First-principles data

DD-RSH-CAM predicts that the phosphorus vacancy (VP) in YPS in Pnma, No. 62 has a charge-state transition level (+1/0) referenced to the VBM of 0.36 eV, a charge-state transition level (+1/0) under the CBM of 0.50 eV, a charge-state transition level (0/-1) referenced to the VBM of 0.45 eV and a charge-state transition level (0/-1) under the CBM of 0.42 eV.
r2SCAN+U gives Bi$_{2}$NiAlO$_{6}$ in R3, No. 146 (T/K = 300) a κ$_{lat}$ (a axis) of 4.5 W/(m·K), a lattice contribution to the b-axis thermal conductivity of 4.5 W/(m·K) and a lattice thermal conductivity along the c axis of 3.7 W/(m·K).
r²SCAN gives La3Pd2Ga9 in Immm a worst-axis resistivity scaling figure of merit ρ$_{0}$ × λ of 39.1 ×10⁻¹⁶ Ω m².
r²SCAN gives Y$_{12}$Bi$_{3}$RhSe$_{8}$ in C2/m, No. 12 an atomic volume of 26.0 Å³ per atom.
GGA-PBEsol predicts that neutral nitrogen at an interstitial site ($\mathrm{N_{i}}$) in ordered PdIn$_{0.75}$Al$_{0.25}$ in R3, No. 146 (32-atom supercell, referenced to the pure elements) (remark: doubtful) has a defect formation enthalpy ΔH$_{f}$ of 2.23 eV.
PET-OMat-S (machine-learned potential) predicts that Mg$_{3}$Cu$_{3}$S$_{4}$Te$_{2}$ in P3m1, No. 156 (at p = 2 GPa) has a lowest ω$_{opt}$(Γ) (< 0 if imaginary) of 12.60 cm⁻¹.
r²SCAN predicts that a CoSe$_{2}$(010) slab in Pbca, No. 61 has a surface energy σ of 0.44 J/m2.
r²SCAN predicts that BaPd$_{2}$GaAl$_{2}$ in Cmcm, No. 63 has an unscreened Drude plasma frequency ħω_p of 3.42 eV, an unscreened plasma energy (minimum over polarisation directions) of 3.21 eV, a first (lowest) plasmon energy of 11.33 eV, a plasmonic figure of merit −ε′/ε″ at 633 nm of 0.10, a percentage of solar radiation absorbed by an opaque slab of 43 % and a daylight transmittance of a 10 nm film of 27 %.
r²SCAN gives LiLa$_{2}$CuO$_{2}$Te$_{2}$ in P-4m2, No. 115 a m*$_{DOS}$ (electrons) of 2.0 m_0, an effective conduction band density of states (300 K) of 7e+19 cm⁻³, an energy offset of the second conduction band from the first of 0.00 eV, a m$_{h}$* of 0.65 m_0, a valence-band density-of-states effective mass of 2.1 m_0 and an effective density of states at the valence band edge at 300 K of 7.4e+19 cm⁻³.
r2SCAN and r2SCAN+rVV10 predicts that MgHg$_{2}$Te$_{3}$ in Cc, No. 9 has an optical permittivity ε$_{opt}$ of 9.27, an ionic dielectric constant of 6.11, a refractive index n of 3.05, a refractive index anisotropy (Δn) of 0.040, a R (below E$_{g}$) of 0.256 and an optical polarizability of 36.0 Å³ per formula unit.
r2SCAN+rVV10 gives a hexagonal Ba$_{4}$Ta$_{2}$O$_{9}$ (10-10)/cubic ZnTe (110) junction an ideal work of separation of 0.59 J/m2, a closest atomic contact across the interface of 1.92 Å and an interface dipole potential step ΔV of -1.95 eV.
r²SCAN gives CaFe$_{2}$Al$_{2}$B in P4/mmm, No. 123 a maximum sphere-projected spin moment of 1.84 μB and a min E(other magnetic orders) − min E(altermagnetic orders) of -137 meV per magnetic atom.
r2SCAN + SOC predicts that p-type carriers in Sr(SCN)$_{2}$ in C2/c, No. 15 has a S (300 K, doping 1e+18 cm⁻³) of 668 μV K⁻¹, a S (300 K, doping 1e+19 cm⁻³) of 470 μV K⁻¹, a S (300 K, doping 1e+20 cm⁻³) of 273 μV K⁻¹ and a S (300 K, doping 1e+21 cm⁻³) of 95 μV K⁻¹.
r²SCAN predicts that Zr$_{5}$Al in P-62m, No. 189 has a volume-normalized absorption cross section of a small nanosphere in water (400–700 nm) of 13 μm²/μm³ and a volume-normalized absorption cross section of a small nanosphere in water (700–1350 nm) of 3.5 μm²/μm³.
r²SCAN predicts that Hf$_{4}$N$_{3}$ in C2/m, No. 12 has an electronic density of states at the Fermi level N(E$_{F}$) of 0.38 per eV per atom.
r2SCAN+U gives TiNbO$_{4}$ in I4$_{1}$md, No. 109 a ΔE to next VB (same spin) of 0.06 eV.
r²SCAN gives CrFeGe in P-3m1 a mass density of 7.79 g/cm3, a decomposition energy (negative if stable) of 62 meV atom⁻¹, a cohesive energy of 3.99 eV atom⁻¹ and a total DOS at the Fermi energy of 0.53 per eV per atom.
r2SCAN+rVV10 predicts that Rb$_{2}$MgIBr$_{3}$ in Immm, No. 71 has a b-axis hole mass m$_{h}$,b of 0.65 m_0 and a m$_{h}$* along a of 0.94 m_0.
HSE predicts that Rb$_{2}$ZrF$_{6}$ in P-3m1, No. 164 has a calculated band gap of 9.14 eV.
RPA@PBEsol gives Mn2FeOsSi8 in I4/mmm (remark: doubtful: it includes the strain energy of another functional's geometry) a formation energy from the elements of -0.22 eV atom⁻¹.
r²SCAN predicts that Tl$_{2}$ScNb$_{6}$Cl$_{18}$ in R-3, No. 148 has an opposite-spin valence band edge below the VBM of 0.65 eV and an absolute difference between majority- and minority-spin CBM energies of 0.10 eV.
r²SCAN predicts that Nb$_{2}$CoPt in P4/mmm, No. 123 has a N(E$_{F}$) including spin-orbit coupling of 0.77 per eV per atom and a cohesive energy including spin-orbit coupling of 5.99 eV atom⁻¹.
r2SCAN+rVV10 predicts that Zr$_{2}$PI$_{2}$ in P-3m1, No. 164 has an average Bader charge of Zr of 1.62 e, an average Bader charge of P of -1.98 e and an average Bader charge of I of -0.63 e.
r2SCAN+rVV10 predicts that Ta$_{2}$PtSe$_{6}$ in C2/m, No. 12 has a C44 of 16.1 GPa, a C55 of 15.9 GPa, a C66 of 10.4 GPa, a C15 of 4.8 GPa, a C25 of 2.4 GPa and a C35 of 14.1 GPa.